Computed values

r²SCAN+rVV10 run on amorphous In65Sn35 oxide (remark: a learned potential made the glass; this method failed its lab check; its conductivities tend to be low) finished: Allen-Feldman thermal conductivity at 300 K = 0.778 W/(m K), thermal diffusivity at 300 K = 0.318 mm²/s
DFT-r2SCAN run on monoclinic GaCr₃Se₅ [No. 12] finished: mean electron effective mass = 2.70 m_e
DFT-HSE06 run on tetragonal Rb₂WI₂Br₄ [No. 139] finished: computed band gap = 1.18 eV
DFT-r2SCAN run on trigonal Gd₂HfN₃ [No. 164] finished: daylight through a 10 nm film = 86 %, width of hyperbolic range = 0.00 eV, mean interband ε2 from 800 to 2500 nm = 11
r²SCAN+rVV10 run on Sc(0001) contact to HfS₂ monolayer (remark: the sheet didn't stay whole) finished: unrelaxed work of separation = 2.53 J/m², spacing = 1.99 Å, work function of the contact = 3.62 eV, change of vacuum level on adding the sheet = 1.48 eV
r²SCAN+rVV10 run on amorphous Ta64Al19Hf17 oxide (remark: a learned potential made the glass; this method failed its lab check; its conductivities tend to be low) finished: Allen-Feldman thermal conductivity at 300 K = 0.710 W/(m K), thermal diffusivity at 300 K = 0.310 mm²/s
r²SCAN+D3(BJ) run on rhombohedral Ba₄ZrTaRu₂O₁₂ [No. 166], (0001) in-plane biaxial strain of +1%, no out-of-plane cell relaxation finished: net magnetic moment = 0.15 μB/atom
optB88-vdW run on tetragonal CuAuIn₄ [No. 123] finished: density of states within about 0.2 eV of the Fermi level = 0.382 states/eV per atom
DFT-PBEsol run on rhombohedral lanthanum yttrium oxide [No. 148], (11-20) in-plane biaxial strain of +1.5%, no out-of-plane cell relaxation finished: energy relative to the unstrained cell = 5.762 meV/atom, mean in-plane stress, positive in tension = 3.818 GPa
DFT-r2SCAN run on Fe14CoNi [Cmmm] finished: nearest neighbours (Fe–Co) = 2.45 Å, nearest neighbours (Fe–Fe) = 2.47 Å, nearest neighbours (Fe–Ni) = 2.47 Å
DFT-PBEsol run on cubic Ti₆Nb₂CN [No. 225] finished: density of states within about 0.4 eV of the Fermi level = 0.790 states/eV per atom, shear modulus (Hill average) = 84.70 GPa, Young's modulus (Hill average) = 219.6 GPa, highest zone-centre vibration of the computed cell = 624.3 cm⁻¹, energy of mixing from Ti3NbN and Ti3NbC in the Pm-3m structure = -7.873 meV/atom, Poisson's ratio (Hill average) = 0.296
DFT-HSE06 run on MgTiN2 [I41/amd] finished: computed least direct gap = 0.75 eV, computed band gap with spin-orbit coupling = 0.74 eV, computed least direct gap with spin-orbit coupling = 0.74 eV
DFT-HSE06 run on NbCo2Pb [Fm-3m] finished: net magnetic moment = 0.75 μB/atom
DFT-r2SCAN run on WS2 [P63/mmc], P migration by the interstitial mechanism, bulk 2H, charge -1 finished: migration barrier (within the (0 0 1) plane) = 2.13 eV, upper bound on the migration barrier (in all three dimensions) = 4.47 eV
DFT-r2SCAN run on orthorhombic Sr₂CuNiN₂ [No. 47] (remark: metallic, and in good metals electrons carry most of the heat) finished: bulk over shear modulus = 2.05, longitudinal sound speed = 5.49 km/s, transverse sound speed = 2.98 km/s, mean sound speed = 3.33 km/s, Debye temperature = 386 K, minimum lattice thermal conductivity = 0.97 W/(m K)
r²SCAN+rVV10 run on film of hexagonal NbSe₂(0001) on tetragonal CdZnTe₂(112) [zincblende (110)] finished: shortest distance across = 3.37 Å, interface dipole = 0.39 eV
DFT-r2SCAN run on RbCrUO6(OH)·H2O [P21/c] finished: mean electron effective mass = 7.30 m_e
DFT-r2SCAN run on Lu2BiSbO8 [C2] finished: volume = 12.3 Å³/atom
DFT-r2SCAN run on BaZnAlF7 [P21/c] finished: elastic constant (C11) = 98.1 GPa, elastic constant (C12) = 45.8 GPa, elastic constant (C13) = 55.3 GPa, elastic constant (C22) = 151 GPa, elastic constant (C23) = 51.9 GPa, elastic constant (C33) = 102 GPa
PBEsol+DMFT run on tetragonal HfCrPt₆ [No. 123] finished: largest lasting moment of a d shell in the paramagnet = 3.869 μB, largest instantaneous moment of a d shell = 4.038 μB
r²SCAN+U run on Gd-211 (Gd211) finished: electrons per atom (filled shells, Cu 3d) = 9.2, band centre from the valence band top (filled shells, Cu 3d) = -3.58 eV, electrons per atom (filled shells, O 2p) = 5.0, band centre from the valence band top (filled shells, O 2p) = -1.99 eV
r²SCAN+U run on TlMnF4 [C2/c] finished: energy above hull = 0.0 meV/atom, density = 6.14 g/cm³, formation energy with spin-orbit coupling = -2.541 eV/atom
DFT-r2SCAN run on skutterudite cobalt triarsenide finished: shear modulus = 97 GPa, Young's modulus = 231 GPa
r²SCAN+U run on MgNiP4O12 [C2/c] finished: elastic constant (C44) = 72.3 GPa, elastic constant (C55) = 46.4 GPa, elastic constant (C66) = 49.6 GPa, elastic constant (C15) = 2.9 GPa, elastic constant (C25) = -6.2 GPa, elastic constant (C35) = -0.2 GPa